| Crystal | Symmetry | System | Theory | Remark | Result |
|---|---|---|---|---|---|
| CaY2CSb | P4/mmm | - | r2SCAN | - | resistivity times mean free path along worst axis 23.3 ×10⁻¹⁶ Ω m² |
| HgCd4Te5 | I-4 | temperature: 300 | r2SCAN | - | lattice thermal conductivity along c at 300 K by the Boltzmann equation in r2SCAN 1.40 W/(m K) |
| CaP | P-62m | C on P's site, site 2e at 0 0 0.3, in the growth that favours it most | r2SCAN with HSE06 band edges | - | formation energy with Fermi level at valence band top (charge +1) 2.57 eV; formation energy with Fermi level at valence band top (charge 0) 2.90 eV; formation energy with Fermi level at valence band top (charge -1) 3.69 eV |
| zirconium triselenide | P21/m | 600 K | r2SCAN+rVV10 | - | lattice thermal conductivity (a) 2.1 W/(m K); lattice thermal conductivity (b) 3.6 W/(m K); lattice thermal conductivity (c) 0.52 W/(m K) |
| strontium copper oxide (SrCuO2) | Cmcm | uniaxially strained by -2% along [010] | HISS | - | largest spin moment on one atom 0.763 μB; energy relative to the unstrained cell 2.453 meV/atom; uniaxial stress, positive in tension -2.879 GPa |
| Sc3Bi2 intermetallic | P4/m | - | r2SCAN+rVV10 | - | calculated band gap with spin-orbit coupling 0.00 eV |
| YVO4 | I41/amd | - | r2SCAN+D3 | the highest of several in any direction | LO phonon at Γ 974 cm⁻¹ |
| CuCrSnS4 | Imma | - | r2SCAN | - | mean phonon frequency (Cu) 119 cm-1; mean phonon frequency (Cr) 230 cm-1; mean phonon frequency (Sn) 141 cm-1; mean phonon frequency (S) 270 cm-1 |
| CdGaSbS | R3m | 300 K | r2SCAN+rVV10 | - | cubic forces at classical thermal displacements percent of harmonic 19; four phonon percent of heat carrying phonons scattering 18; tunnelling percent of conductivity 0.00 |
| sodium lithium uranium selenide (Na3LiU3Se8) | R-3m | - | HSE06 | - | calculated band gap 2.20 eV |
| CsCrP2Se3S4 | C2 | - | r2SCAN+rVV10 | - | field gradient Vzz (Cs) 5.35 ×10²¹ V/m²; field gradient's asymmetry (Cs) 0.69; quadrupole coupling size (Cs) 0.444 MHz; highest NQR line (Cs) 0.090 MHz; field gradient Vzz (Cr) 0.126 ×10²¹ V/m²; field gradient's asymmetry (Cr) 0.33 |
| V2Fe3Ge | P63/mmc | - | r2SCAN | - | bulk modulus 121 GPa |